Simulation summary

## tetragonal B3 Na1 in P4/mbm, tetragonal
HSE06 results
cell volume (16 atoms): 158.2 Å³

## cubic Ca1 H6 Ru1 Sr1 in F-43m, cubic
r²SCANh results
volume of the unit cell (Z = 4): 404.6 Å³

## rhombohedral La6 O12 Pt1 in R-3, rhombohedral
r²SCAN results
unit-cell volume (hexagonal axes, 57 atoms): 916.6 Å³

## hexagonal Al3 Pt1 Sn2 Y3 in P-62m, hexagonal
optB88-vdW results
conventional cell volume: 198.8 Å³
number of atoms in the cell: 9

## orthorhombic Ir1 Ru1 Se6 Y8 in Immm, orthorhombic
PBEsol results
unit cell volume: 751.0 Å³
number of formula units Z: 2
volume per atom: 23.47 Å³

## Ag2Pd2SnSb in P4mm
r²SCAN+rVV10 results
cell volume V (6 atoms): 111.4 Å³

## monoclinic Ge3 Ni2 O8 in C2/m, monoclinic
revPBE0 results
unit-cell volume: 269.7 Å³
number of formula units Z: 2

## cubic Ca4 S1 Se3 in Pm-3m, cubic
PBEsol results
unit cell volume: 195.9 Å³
number of formula units Z: 1

## orthorhombic C4 Nb1 Ta3 in Cmmm, orthorhombic
BLYP results
volume of the conventional unit cell: 185.7 Å³
number of formula units Z: 2

## tetragonal O4 Si1 Zr1 in P-4m2, tetragonal
MACE-MPA-0 (machine-learned potential) results
conventional cell volume: 63.75 Å³
number of atoms in the cell: 6
volume per atom: 10.62 Å³

## B20 NiSi in P2_13, cubic
SevenNet-0 (machine-learned potential) results
conventional cell volume (8 atoms): 91.85 Å³
volume per atom: 11.48 Å³

## MgSnP2 in I-42d
PET-OMat-S (machine-learned potential) results
unit cell volume (16 atoms): 408.9 Å³